First-principles data

DFT-r2SCAN run on Zr2Si/Si (110) finished: interface energy = 0.820 J/m²
DFT-r2SCAN run on Ti2AlC on α-Ga2O3(0001) finished: interface energy = -4.17 J/m²
DFT-r2SCAN run on Ti3Cu4/InAs (001) finished: interface energy = -0.06 J/m²
DFT-r2SCAN run on Pt/ZnS (001) finished: interface energy = 0.901 J/m²
DFT-r2SCAN run on Ru/InGaP2 (001) finished: interface energy = 0.63 J/m²
DFT-r2SCAN run on AuAl2/Si (111) finished: interface energy = 0.81 J/m²
DFT-r2SCAN run on Mg3La/Si (001) finished: interface energy = 0.06 J/m²
DFT-r2SCAN run on Er/Ga2AsP (001) finished: interface energy = -4.20 J/m²
DFT-r2SCAN run on ZrN on CdTe(001) finished: interface energy = 1.04 J/m²
DFT-r2SCAN run on Nb4N5 on AlN(0001) finished: interface energy = 1.34 J/m²
DFT-r2SCAN run on Sb on CdTe(110) finished: interface energy = 0.52 J/m²
DFT-r2SCAN run on Nb3Pb/AlN (0001) finished: interface energy = 2.14 J/m²